{"compound": "β-SeO2", "space_group": "Pmc21", "system": "at 300 K", "method": "r²SCAN+rVV10", "κ_lat (a axis) [W/mK]": 3.3, "lattice thermal conductivity along the b axis [W/mK]": 1.3, "phonon thermal conductivity parallel to c [W/mK]": 1.0}
{"compound": "PdBr2", "space_group": "No. 15", "system": "evaluated at temperature T = 300 K", "method": "r²SCAN+rVV10", "lattice thermal conductivity κ_L [W/mK]": 1.8, "lattice contribution to thermal conductivity in the isotopically pure limit [W/mK]": 1.8, "lattice contribution to the thermal conductivity with 100 nm grains [W/mK]": 1.6, "lattice heat diffusivity [mm²/s]": 1.2, "C_V per unit volume [MJ/(m³ K)]": 1.48, "C_v-weighted anharmonic phonon linewidth as % of frequency": 1.8}
{"compound": "thorite (ThSiO4)", "system": "evaluated at temperature T = 600 K", "method": "r2SCAN", "κ_lat (a axis) [W/mK]": 6.8, "lattice thermal conductivity along the b axis [W/mK]": 6.8, "phonon thermal conductivity parallel to c [W/mK]": 8.5}
{"compound": "CdCe2O2Se2", "space_group": "No. 137", "system": "evaluated at temperature T = 600 K", "method": "r2SCAN", "lattice thermal conductivity κ_L [W/mK]": 2.1, "lattice contribution to thermal conductivity in the isotopically pure limit [W/mK]": 2.1, "lattice contribution to the thermal conductivity with 100 nm grains [W/mK]": 1.8, "lattice heat diffusivity [mm²/s]": 1.1, "C_V per unit volume [MJ/(m³ K)]": 1.87, "C_v-weighted anharmonic phonon linewidth as % of frequency": 5.2}